Computed values

Task: estimate the r²SCAN+rVV10 result for cubic Li2Se(110) with a η′-Cu6Sn5(100) overlayer (remark: this method failed a lab check: work of separation).
Answer: work of separation 0.65 J/m²

Q: What does r²SCAN+rVV10 give for rhombohedral Al2O3(11-23) with an antiperovskite K3OI(100) overlayer?
A: The work of separation is 2.02 J/m², the shortest distance across is 1.74 Å and the interface dipole is -2.63 eV.

Task: estimate the r²SCAN+rVV10 result for the BN(110) (zinc blende structure)/Bi(0001) interface (remark: this method failed its lab check).
Answer: work of separation 0.29 J/m², work of adhesion (at most twice the metal's surface energy) 0.29 J/m² and contact angle 93 degrees

Q: What does r²SCAN+rVV10 give for half-Heusler YNiSb(110) with a cubic ErAuSn(110) overlayer?
A: The work of separation is 3.13 J/m², the shortest distance across is 2.70 Å and the interface dipole is 0.691 eV.

Task: estimate the r²SCAN+rVV10 result for the PbWO4(101) (scheelite type)/Co(0001) interface (remark: this method failed a lab check: a work of adhesion's change between two substrates).
Answer: work of separation 0.680 J/m², work of adhesion (at most twice the metal's surface energy) 0.679 J/m² and contact angle 137 degrees

Q: What does r²SCAN+rVV10 give for cubic LaH2(111) with a tetragonal TiAl3(101) overlayer?
A: The work of separation is 2.08 J/m², the shortest distance across is 1.88 Å and the contact potential is 1.87 eV.

Q: What does r²SCAN+rVV10 give for Pnma Ni3B(011) on Fd-3m HfMo2(100), fit 2?
A: The work of separation is 5.51 J/m², the shortest distance across is 2.19 Å and the contact potential is 0.787 eV.